Computed values

HSE06 gives Sn3Te4 (C2/m, No. 12) a calculated band gap with spin-orbit coupling of 0.00 eV. GLLB-SC predicts that AlCl6Cs2Tl (Fm-3m, No. 225) (-1.5% biaxial strain parallel to (111)) has a calculated smallest direct gap of 6.586 eV. HSE06+SOC predicts that conduction-band electrons in InScSe2 (R-3m, No. 166) has a Seebeck coefficient at 600 K (doping 1e+19 per cm³) of -443 μV/K, a Seebeck coefficient at 600 K (doping 1e+20 per cm³) of -264 μV/K and a Seebeck coefficient at 600 K (doping 1e+21 per cm³) of -119 μV/K. MACE-MPA-0 (machine-learned potential) gives BaCdS2O8 (R-3) an elastic constant C44 of 28.62 GPa, a Poisson's ratio (Hill average) of 0.282, a longitudinal speed of sound in a polycrystal of 4.183 km/s, a transverse speed of sound in a polycrystal of 2.303 km/s and an elastic Debye temperature of 315.2 K. r²SCAN+rVV10 with HSE06 band edges gives the rhombohedral CaCN2(01-12)/monoclinic Lu2SiO5(20-1) heterojunction a valence offset (film less substrate) of 1.44 eV and a conduction offset (film less substrate) of -0.22 eV. r2SCAN gives Mn2Zr7 (C2/m, No. 12) a density of states within about 0.2 eV of the Fermi level of 0.785 states/eV per atom. r2SCAN gives half-Heusler BiCoHf (F-43m, No. 216) a mean electron effective mass of 1.20 electron masses. r2SCAN gives GaLa2Pt2 (Cmmm, No. 65) a wavelength (dip in reflectance) of 510 nm and a reflectance (dip in reflectance) of 42 %.